First-principles data

crystal & symmetry & method & a-axis thermal pressure coefficient at 300 K [MPa/K] & compressive thermal stress along b per unit temperature rise in a fixed cell at 300 K [MPa/K] & c-axis thermal pressure coefficient at 300 K [MPa/K] \\
\hline
Ga$_{2}$CuAsTe$_{2}$ & No. 119 & r2SCAN+rVV10 & 1.4 & 1.4 & 1.6 \\
PdMg$_{2}$La & No. 63 & r²SCAN & 2.3 & 2.5 & 2.4 \\
D022 TaAl3 & I4/mmm & r²SCAN & 3.4 & 3.4 & 4.0 \\